{"formula": "Sc2ZrN2", "sg": "Immm, orthorhombic", "xc": "DFT (r2SCAN)", "states at the Fermi level per eV per atom of its element (Sc 3d)": 0.63, "states at the Fermi level per eV per atom of its element (Zr 4d)": 0.99, "states at the Fermi level per eV per atom of its element (N 2p)": 0.060}
{"formula": "BaAg2Ga2", "sg": "I4/mmm, tetragonal", "xc": "DFT (r2SCAN)", "states at the Fermi level per eV per atom of its element (Ba 5d)": 0.58, "states at the Fermi level per eV per atom of its element (Ag 4d)": 0.061, "states at the Fermi level per eV per atom of its element (Ga 4s)": 0.053, "states at the Fermi level per eV per atom of its element (Ga 4p)": 0.62}
{"formula": "Mg3Ni2Ir3B", "sg": "P-62m, hexagonal", "xc": "DFT (r2SCAN)", "states at the Fermi level per eV per atom of its element (Ni 3d)": 1.01, "states at the Fermi level per eV per atom of its element (Ir 5d)": 0.63, "states at the Fermi level per eV per atom of its element (B 2p)": 0.17}
{"formula": "Sm2Zn17", "sg": "R-3m", "xc": "DFT (r2SCAN)", "states at the Fermi level per eV per atom of its element (Sm 5d)": 0.64, "states at the Fermi level per eV per atom of its element (Zn 3d)": 0.005}
{"formula": "CaIrGa4", "sg": "Cmcm, orthorhombic", "xc": "DFT (r2SCAN)", "states at the Fermi level per eV per atom of its element (Ca 3d)": 0.30, "states at the Fermi level per eV per atom of its element (Ir 5d)": 0.39, "states at the Fermi level per eV per atom of its element (Ga 4s)": 0.047, "states at the Fermi level per eV per atom of its element (Ga 4p)": 0.29}
{"formula": "Y3Pt8Zn", "sg": "R3m", "xc": "DFT (r2SCAN)", "states at the Fermi level per eV per atom of its element (Y 4d)": 0.44, "states at the Fermi level per eV per atom of its element (Pt 5d)": 0.34, "states at the Fermi level per eV per atom of its element (Zn 3d)": 0.004}
{"formula": "NiPdCu3", "sg": "P-1", "xc": "DFT (r2SCAN)", "states at the Fermi level per eV per atom of its element (Ni 3d)": 1.17, "states at the Fermi level per eV per atom of its element (Pd 4d)": 0.32, "states at the Fermi level per eV per atom of its element (Cu 3d)": 0.13}
{"formula": "NiIn2", "sg": "Fddd, orthorhombic", "xc": "DFT (r2SCAN)", "states at the Fermi level per eV per atom of its element (Ni 3d)": 0.42, "states at the Fermi level per eV per atom of its element (In 5s)": 0.074, "states at the Fermi level per eV per atom of its element (In 5p)": 0.23}
{"formula": "Ni9Ga2Al", "sg": "P4/mmm, tetragonal", "xc": "DFT (r2SCAN)", "states at the Fermi level per eV per atom of its element (Ni 3d)": 0.55, "states at the Fermi level per eV per atom of its element (Ga 4s)": 0.11, "states at the Fermi level per eV per atom of its element (Ga 4p)": 0.14, "states at the Fermi level per eV per atom of its element (Al 3p)": 0.13}
{"formula": "La3RuSi3", "sg": "C2/m", "xc": "DFT (r2SCAN)", "states at the Fermi level per eV per atom of its element (La 5d)": 0.54, "states at the Fermi level per eV per atom of its element (La 4f)": 0.052, "states at the Fermi level per eV per atom of its element (Ru 4d)": 0.43, "states at the Fermi level per eV per atom of its element (Si 3p)": 0.16}
{"formula": "CaLa5In6", "sg": "Cmmm, orthorhombic", "xc": "DFT (r2SCAN)", "states at the Fermi level per eV per atom of its element (Ca 3d)": 0.26, "states at the Fermi level per eV per atom of its element (La 5d)": 0.68, "states at the Fermi level per eV per atom of its element (La 4f)": 0.078, "states at the Fermi level per eV per atom of its element (In 5s)": 0.038, "states at the Fermi level per eV per atom of its element (In 5p)": 0.28}
{"formula": "Er5Pd2In4", "sg": "Pbam, orthorhombic", "xc": "DFT (r2SCAN)", "states at the Fermi level per eV per atom of its element (Er 5d)": 0.74, "states at the Fermi level per eV per atom of its element (Pd 4d)": 0.11, "states at the Fermi level per eV per atom of its element (In 5s)": 0.031, "states at the Fermi level per eV per atom of its element (In 5p)": 0.36}